Calculated properties

With AM05, we obtain for Ag5Sn (R32, no. 155) a cell volume (hexagonal axes) of 316.0 Å³, a number of formula units Z of 3 and a volume per atom of 17.55 Å³. Calculations on CaGa3Zn (I-4m2, no. 119) with DFT-r2SCAN yield a cell volume of 190.6 Å³ and a number of atoms in the cell of 10. Calculations on As6GaIn5 (P31m, no. 157) with DFT-PBEsol yield a cell volume of 326.4 Å³, a number of formula units Z of 1 and a volume per atom of 27.20 Å³. Calculations on Cl6CrCsSc (C2, no. 5) with r²SCAN+U+rVV10 yield a cell volume of 562.9 Å³ and a number of formula units Z of 2. With DFT (LDA), we obtain for Al2Cr (P6/mmm, no. 191) a cell volume of 39.44 Å³, a number of atoms in the cell of 3 and a volume per atom of 13.15 Å³. Calculations on VBrCl (P3m1) with r²SCAN+U+rVV10 yield a cell volume (Z = 1) of 70.59 Å³ and a volume per atom of 23.53 Å³. With DFT-HSE06, we obtain for O8TlV3 (P21/m, no. 11) a cell volume of 350.2 Å³ and a number of formula units Z of 2. Calculations on B2 AlRu with DFT (LDA) yield a cell volume (Z = 1) of 25.79 Å³ and a volume per atom of 12.89 Å³. With PBE+D3, we obtain for MgSiN2 (R3m) a cell volume (hexagonal axes) of 132.3 Å³ and a number of formula units Z of 3. Calculations on O6Sb2Zn (C2/m, no. 12) with DFT (LDA) yield a cell volume (18 atoms) of 215.9 Å³ and a volume per atom of 11.99 Å³. With DFT-HSE06, we obtain for ScIn(OCN)2(OH)4 (P1, no. 1) a cell volume of 205.6 Å³ and a number of atoms in the cell of 16. With DFT-r2SCAN, we obtain for Ba2N3P (Cmce, no. 64) a cell volume of 804.0 Å³, a number of formula units Z of 8 and a volume per atom of 16.75 Å³. Calculations on SiTi5 (R32, no. 155) with MACE-MPA-0 (machine-learned potential) yield a cell volume (hexagonal axes, Z = 3) of 287.8 Å³ and a volume per atom of 15.99 Å³. With PBEsol+D3(BJ), we obtain for In2GaPSb2 (P3m1) a cell volume of 171.0 Å³ and a number of atoms in the cell of 6. With DFT-PBEsol, we obtain for AsBInP (Pmm2, no. 25) a cell volume (Z = 2) of 149.6 Å³. Calculations on GeNi3PtSi3 (Pm, no. 6) with DFT-r2SCAN yield a cell volume (Z = 1) of 104.6 Å³.